| crystal | space group | case | functional | result |
|---|---|---|---|---|
| OsSbS(0 1 0) surface | P21/c | SbS-terminated, with Os beneath, from the bulk band edges | r²SCAN | surface EA 3.86 eV |
| C5H4Cl2Cu3N3 | P21/m | electrons | HSE06 + SOC | Seebeck coefficient at 900 K and a carrier concentration of 1e+18 cm⁻³ -730 μV/K; Seebeck coefficient at 900 K and a carrier concentration of 1e+19 cm⁻³ -532 μV/K; Seebeck coefficient at 900 K and a carrier concentration of 1e+20 cm⁻³ -334 μV/K; Seebeck coefficient at 900 K and a carrier concentration of 1e+21 cm⁻³ -137 μV/K |